tetragonal SrMg$_5$N$_2$Sb$_2$ in I4/mmm by r²SCAN => isotropically averaged linear thermal expansion coefficient (TEC) at 300 K 14.85 ppm/°C, Grüneisen γ(300 K) 1.714, C$_p$ at 300 K 226.8 J/(mol K), S_298.15 279.5 J/(mol K)